Simulation summary

YInSSe (#160)
functional: HSE06 hybrid DFT
calculated band gap E_g: 1.2 eV